Compound & Symmetry & System & Method & Remark & Computed band-gap energy [eV] & experimental value \\
\hline
Br3FRb4 & #13 & - & hybrid DFT (HSE06) & - & 5.37 & - \\
ScAlN2 & P3m1 & (11-20) surface, 8.3 Å film & mBEEF & - & 2.59 & - \\
F19Fe10O & #38 & - & hybrid DFT (HSE06) & - & 1.80 & - \\
C23F12K2NPSi & #1 & - & hybrid DFT (HSE06) & - & 0.34 & - \\
CdGa2S3Se & P1 & - & DFT-PBEsol & - & 1.89 & - \\
Li2IrAl2 & R-3m & - & DFT (r2SCAN) & - & 0.00 & - \\
AsBiZr2 & #166 & - & AM05 & - & 0.00 & - \\
O6TiZr2(100) & #136 & film thickness 4.8 Å & HISS+SOC & - & 6.26 & - \\
BiGaZrO5 & C2/c & - & hybrid DFT (HSE06) & - & 3.12 & - \\
Au4Ge2Bi3 & P-1 & - & DFT (r2SCAN) & - & 0.00 & - \\
BaRbS4V & #11 & - & hybrid DFT (HSE06) & - & 2.50 & - \\
Y5AuSe4 & I4/m & - & hybrid DFT (HSE06) & - & 0.00 & - \\
Na2NiO10Si4 & #2 & - & r²SCAN+U & - & 3.68 & - \\
Ag3AuIn2O24S6 & #2 & - & r²SCANh & - & 1.89 & - \\
Ag2F6Pt & #148 & - & hybrid DFT (HSE06) & doubtful: it relaxed to a cell whose proportions differ from the given one's by over 8% & 4.38 & - \\
CuCo11O16 & P2/m & - & hybrid DFT (HSE06) & - & 2.08 & - \\
Cu2MgSSe3Si & #8 & - & DFT (r2SCAN) & - & 1.46 & - \\
AuGa4Te7 & #31 & - & r²SCAN+rVV10 & - & 0.00 & - \\
Ba3Sn2O5S2 & I4/mmm & - & DD-RSH-CAM with spin-orbit coupling & - & 2.18 & - \\
F4RbRh & #140 & - & hybrid DFT (HSE06) & - & 2.76 & - \\
Ca3Al3TaSi2O14 (CTAS) & #150 & - & hybrid DFT (HSE06) & - & 6.43 & - \\
Mg5ZnTe6 & P-31m & - & hybrid DFT (HSE06) & - & 0.52 & - \\
bcc iron & - & ε = -2.4% along [111], all other strain components zero & PBEsol+DMFT & - & 0.00 & unstrained Fe (Im-3m): band gap = 0 eV (a metal, no gap) \\
LaLuAsBi & R3m & - & rSCAN & - & 0.00 & - \\
Cl6RbTa & #166 & - & hybrid DFT (HSE06) & - & 3.57 & - \\
ErCmS3 & Cmcm & - & hybrid DFT (HSE06) & 4f levels left out & 1.61 & - \\
Ba8AuSb5 & I-4 & - & G0W0 with spin-orbit coupling & - & 1.02 & - \\
CuS3ScSn & #36 & - & DD-r²SCANH with spin-orbit coupling & - & 1.82 & - \\
CrZn15 & #187 & - & DFT (r2SCAN) & - & 0.00 & - \\
Ca8Gd15MnO32 & C2/m & - & hybrid DFT (HSE06) & - & 3.31 & - \\
Cu2GeS2Se & #44 & - & DFT (r2SCAN) & - & 0.00 & - \\
MnPdTe2 & #160 & - & hybrid DFT (HSE06) & - & 0.00 & - \\